DFT results

- Sc2NF in R-3m: r²SCAN total magnetic moment per formula unit 0.00 μB
- Sc5Hf3Hg3B12N in P3m1: r²SCAN net magnetic moment 0.00 μB per formula unit
- TiVAl in I4mm: PBEsol+SOC (remark: another spin order may be lower) net moment per formula unit 0.5 μB
- PdNi in R-3m: GGA-PBEsol magnetic moment 1.08 μB per formula unit